DFT results

Q: What does EAM (force field) give for Fe2Pt3Ni3 [P-4m2]?
A: The unit-cell volume is 97.38 Å³ and the number of formula units Z is 1.

Q: What does hybrid DFT (HSE06) give for ordered Rb₀.₅Na₀.₅IO₃ [Pm]?
A: The unit-cell volume (10 atoms) is 192.4 Å³.

Task: estimate the DFT (r2SCAN) result for TiB₂ [I4₁/amd].
Answer: unit-cell volume 101.4 Å³, number of atoms in the cell 12 and volume per atom 8.450 Å³

Q: What does DFT (r2SCAN) give for Ta₁₂Re₄PdSe₂ [I4/mmm]?
A: The unit-cell volume is 665.8 Å³ and the number of atoms in the cell is 38.

Q: What does PBE+U give for Bi₄Mn₃FeO₁₂ [R3]?
A: The unit-cell volume (hexagonal axes) is 772.8 Å³ and the number of formula units Z is 3.

Q: What does DFT (r2SCAN) give for MnB₄ [Pnnm]?
A: The unit-cell volume (10 atoms) is 72.00 Å³.

Q: What does RPBE give for Pt₃Ir [P-6m2]?
A: The unit-cell volume (4 atoms) is 62.75 Å³.

Task: estimate the DFT (PBEsol) result for Mn2FeGe3 [Cmmm].
Answer: unit-cell volume 171.2 Å³, number of atoms in the cell 12 and volume per atom 14.27 Å³

Q: What does DFT (r2SCAN) give for Cs₂NbSeCl₅ [I4mm]?
A: The unit-cell volume is 578.2 Å³ and the number of atoms in the cell is 18.

Q: What does B3LYP give for Rh₂TiSn [I4/mmm]?
A: The unit-cell volume (Z = 2) is 127.8 Å³ and the volume per atom is 15.97 Å³.

Q: What does PBE0 give for SrCaW₂O₈ [C2/m]?
A: The unit-cell volume is 434.9 Å³, the number of formula units Z is 2 and the volume per atom is 18.12 Å³.

Task: estimate the r2SCAN+D4 result for (HCl)(C₆HO₂Cl₃) [P1].
Answer: unit-cell volume (14 atoms) 222.7 Å³

Q: What does BEEF-vdW give for Hf₂PdSi₂ [Immm]?
A: The unit-cell volume is 167.3 Å³, the number of atoms in the cell is 10 and the volume per atom is 16.73 Å³.

Q: What does MS0 give for FrScSe2 [R-3m]?
A: The unit-cell volume (hexagonal axes) is 365.1 Å³ and the number of atoms in the cell is 12.

Task: estimate the DFT (r2SCAN) result for Mg₃TaO₅ [P2₁/m].
Answer: unit-cell volume (Z = 4) 370.1 Å³

Task: estimate the DFT (r2SCAN) result for Ag [Pm-3n].
Answer: unit-cell volume (8 atoms) 142.7 Å³ and volume per atom 17.84 Å³

Task: estimate the DFT (r2SCAN) result for YRuSi₂ [P2₁/m].
Answer: unit-cell volume 141.1 Å³ and number of formula units Z 2

Q: What does TPSSh give for LiCdInSe₃ [P1]?
A: The unit-cell volume is 164.1 Å³, the number of atoms in the cell is 6 and the volume per atom is 27.35 Å³.

Task: estimate the r2SCAN+rVV10 result for La₈SbP₃Te₄ [R-3m].
Answer: unit-cell volume (hexagonal axes, 48 atoms) 1512 Å³ and volume per atom 31.50 Å³

Task: estimate the SOGGA result for PbNb₂O₆ [C2/m].
Answer: unit-cell volume 262.4 Å³ and number of formula units Z 2

Q: What does DFT (r2SCAN) give for Li₆MgBr₂Cl₆ [Fm-3m]?
A: The unit-cell volume (60 atoms) is 1156 Å³ and the volume per atom is 19.27 Å³.

Q: What does DFT (r2SCAN) give for NiZnGe [F-43m]?
A: The unit-cell volume is 174.8 Å³ and the number of formula units Z is 4.

Q: What does DFT (LDA) give for GaAs?
A: The unit-cell volume (8 atoms) is 176.8 Å³.

Task: estimate the DFT (PBE) result for Y2In [P63/mmc].
Answer: unit-cell volume 171.2 Å³ and number of atoms in the cell 6

Task: estimate the GFN1-xTB (tight binding) result for ordered Ge₀.₂₅Si₀.₇₅C [Pmm2].
Answer: unit-cell volume (8 atoms) 92.08 Å³ and volume per atom 11.51 Å³

Q: What does vdW-DF3-opt1 give for Ti2Ru [I4/mmm]?
A: The unit-cell volume is 89.07 Å³ and the number of formula units Z is 2.

Task: estimate the MACE-MPA-0+D3(BJ) (machine-learned potential) result for SrTa₂O₆ [P-31m].
Answer: unit-cell volume 130.9 Å³ and number of atoms in the cell 9

Q: What does SevenNet-l3i5+D3(BJ) (machine-learned potential) give for NaSr₂O₆I [R-3]?
A: The unit-cell volume (hexagonal axes, 30 atoms) is 410.3 Å³.

Q: What does DFT (r2SCAN) give for K₃ScH₅F [P1]?
A: The unit-cell volume is 179.0 Å³, the number of atoms in the cell is 10 and the volume per atom is 17.90 Å³.

Task: estimate the r2SCAN+SOC result for HfNbCSn [P-6m2].
Answer: unit-cell volume 131.7 Å³ and number of atoms in the cell 8

Task: estimate the MACE-MPA-0 (machine-learned potential) result for IrNiRu2Cu2 [C2/m].
Answer: unit-cell volume 313.1 Å³ and number of formula units Z 4

Q: What does r2SCAN-L give for Cd3S2Te [P3m1]?
A: The unit-cell volume (6 atoms) is 172.2 Å³ and the volume per atom is 28.69 Å³.